LaTiAg6 (P6_3/mmc, #194) was studied in r²SCAN, where its net magnetic moment μ equals 0.34 Bohr magnetons per atom.

Cu3MgCr4O12 (Im-3, #204) was studied in HSE06, where its calculated E_gap equals 0.00 eV.

Pd4InGaAl4 (C2/m) was studied in CHGNet 0.3.0 (machine-learned potential) (remark: doubtful: it relaxed to a cell whose proportions differ from the given one's by over 8%), where its lowest ω_opt(Γ) (< 0 if imaginary) equals 34.29 cm^-1.

Within r²SCAN, Sr3Ca3SnS8 (R-3m, #166) is found to have a lowest ω_opt(Γ) (< 0 if imaginary) of 73.42 cm^-1, an orientationally averaged electronic relative permittivity εr,∞ of 4.510 and a n∞ (orientational average) of 2.124.

Within r2SCAN+rVV10, CoGaNbS4 (Pc, #7) is found to have a maximum on-site magnetic moment of 2.11 μ_B, a μ0M of 0.00 T and an E(lowest non-FM order) − E(FM) of -111 meV per magnetic atom.

Within r²SCAN, AlB4As5 (Imm2) is found to have a mean atomic volume of 15.4 A^3/atom.

Cs2HgZn2H6 (P-1, #2) was studied in r2SCAN shifted to the HSE06 gap, where its photon energy hν at the 1 per micron onset of direct absorption equals 3.93 eV, its calculated absorption onset energy minus bandgap equals 0.52 eV, its photon energy hν at the 10 per micron onset of direct absorption equals 4.20 eV, its direct absorption coefficient at 589 nm equals 0.00 per μm and its theoretical maximum power conversion efficiency of a 0.5 μm thick solar cell from direct absorption equals 0.0 %.

Within r²SCAN, Na4GaAl2Ge3O12Br (Cc) is found to have an E_f of -2.26 eV atom⁻¹.

Ag2CdSiTe3S (Cm) was studied in DD-RSH-CAM with spin-orbit coupling, where its calculated DD-RSH-CAM minimum direct gap minus fundamental gap equals 0.07 eV.

A slab cut parallel to the (111) plane of TiAl3 (roughly 11 angstroms thick) was studied in LDA, where its calculated E_gap equals 0.00 eV.

Within r²SCAN, BaWO4 (I41/amd) is found to have a Ba RMS displacement per axis at 0 K of 0.038 angstrom, a W RMS displacement per axis at 0 K of 0.035 angstrom and an O RMS displacement per axis at 0 K of 0.070 angstrom.

BaAl3 (P63/mmc) was studied in r²SCAN, where its Ba 5d partial density of states at the Fermi level per eV per Ba atom equals 1.01 and its Al 3p partial density of states at the Fermi level per eV per Al atom equals 0.61.

Within r²SCAN, LuBi2O4Br (P4/mmm, #123) is found to have a Lu c-axis RMS displacement at 298 K of 0.088 angstrom, an rms displacement of Lu perpendicular to c at 298 K of 0.071 angstrom, a Bi c-axis RMS displacement at 298 K of 0.077 angstrom, an rms displacement of Bi perpendicular to c at 298 K of 0.073 angstrom, an O c-axis RMS displacement at 298 K of 0.095 angstrom and an rms displacement of O perpendicular to c at 298 K of 0.080 angstrom.

Within GGA-PBEsol, Sn3GeTe4 (P2/c, #13) (uniaxial strain ∥ [001]: +1.5%) is found to have a strain-induced change in total energy of 0.753 meV per atom and a uniaxial stress (tension positive) of 0.669 GPa.

LaZnIn3 (I4mm) was studied in r²SCAN, where its density ρ equals 7.31 g/cm^3.

Within r²SCAN, AlP (P-6m2, #187) is found to have a mean atomic volume of 16.6 A^3/atom.